[DFT-r2SCAN] Ni1 Ru1 Sb2 Zr2 (space group I-42d): per-atom electron population of the occupied Zr(4d) states = 3.1, occupied Zr 4d band centre relative to the VBM = -2.12 eV, per-atom electron population of the occupied Ni(3d) states = 8.9, occupied Ni 3d band centre relative to the VBM = -2.19 eV, per-atom electron population of the occupied Ru(4d) states = 7.6, occupied Ru 4d band centre relative to the VBM = -2.00 eV
[r²SCAN+rVV10] NH4Sn(C2O4)F (space group P2_1/c): per-atom electron population of the occupied N(2p) states = 4.2, occupied N 2p band centre relative to the VBM = -7.70 eV, per-atom electron population of the occupied H(1s) states = 0.5, occupied H 1s band centre relative to the VBM = -7.91 eV, per-atom electron population of the occupied Sn(5s) states = 1.7, occupied Sn 5s band centre relative to the VBM = -3.46 eV
[DFT-r2SCAN] Ru1 Sc3 Te2 Zr3 (space group P-62m): per-atom electron population of the occupied Te(5s) states = 1.7, normalized first moment of the occupied Te 5s projected density of states about E_F = -12.73 eV, per-atom electron population of the occupied Te(5p) states = 4.4, normalized first moment of the occupied Te 5p projected density of states about E_F = -4.60 eV
[DFT-r2SCAN] MnPd2As (space group Fm-3m): per-atom electron population of the occupied As(4p) states = 3.7, normalized first moment of the occupied As 4p projected density of states about E_F = -4.44 eV
[r²SCAN+U] KNiGa2(PO4)3·2H2O (space group C2/c): per-atom electron population of the occupied O(2p) states = 5.0, occupied O 2p band centre relative to the VBM = -3.16 eV
[DFT-r2SCAN] Fe2 Gd1 Ge2 (space group I4/mmm): per-atom electron population of the occupied Ge(4s) states = 1.4, normalized first moment of the occupied Ge 4s projected density of states about E_F = -9.32 eV, per-atom electron population of the occupied Ge(4p) states = 3.2, normalized first moment of the occupied Ge 4p projected density of states about E_F = -3.30 eV
[DFT-r2SCAN] RbTa3O6(SeO3)2 (space group P-3m1): per-atom electron population of the occupied O(2p) states = 4.9, occupied O 2p band centre relative to the VBM = -2.46 eV
[DFT-r2SCAN] Pa4AmO10 (space group R-3m): per-atom electron population of the occupied Pa(6d) states = 1.4, normalized first moment of the occupied Pa 6d projected density of states about E_F = -6.95 eV, per-atom electron population of the occupied Pa(5f) states = 1.6, normalized first moment of the occupied Pa 5f projected density of states about E_F = -3.57 eV, per-atom electron population of the occupied Am(6d) states = 1.1, normalized first moment of the occupied Am 6d projected density of states about E_F = -5.86 eV